Simulation summary

## InAl$_{7}$N$_{8}$ (P4/mmm, No. 123)
PET-MAD-S 1.6 (machine-learned potential) results
unit cell volume: 143.2 Å³
number of formula units Z: 1

## HfZr$_{3}$P$_{4}$ (P3m1, No. 156)
r²SCAN results
conventional cell volume: 148.2 Å³
number of formula units Z: 1

## Pb$_{2}$NpCl$_{8}$ (C2/m, No. 12)
r2SCAN+rVV10 results
unit-cell volume: 645.7 Å³
number of formula units Z: 2

## BaLi (Pm$\bar{3}$m, No. 221)
PBE results
unit cell volume: 86.28 Å³
number of formula units Z: 1

## CaNi$_{4}$AsP$_{2}$ (P4/mmm, No. 123)
PBEsol results
unit cell volume (Z = 1): 108.4 Å³

## TaW3S7Te (Cm)
r2SCAN+D3(BJ) results
volume of the unit cell: 461.7 Å³
number of formula units Z: 2

## CuZn$_{2}$AlSe$_{4}$ (I$\bar{4}$2m, No. 121)
PBEsol results
volume of the conventional unit cell: 349.0 Å³
number of formula units Z: 2
volume per atom: 21.81 Å³

## HfTe2 (P-3m1)
PBE+D3(BJ) results
cell volume V: 85.65 Å³
number of formula units Z: 1
volume per atom: 28.55 Å³